Computed values

According to r2SCAN+rVV10, Bi2S3 (R-3m) has a volume of the unit cell (hexagonal axes, 15 atoms) of 392.6 Å³ and a volume per atom of 26.17 Å³. At the r2SCAN level, epsilon-cobalt (P4₁32, no. 213) shows a unit cell volume of 218.1 Å³, a number of atoms in the cell of 20 and a volume per atom of 10.91 Å³. According to r2SCAN+U, CoP2O6 (C2/c) has a unit cell volume of 411.8 Å³ and a number of atoms in the cell of 36. At the r2SCAN level, Li3(NH)(NH2) (Pm) shows a unit-cell volume of 64.88 Å³ and a number of formula units Z of 1.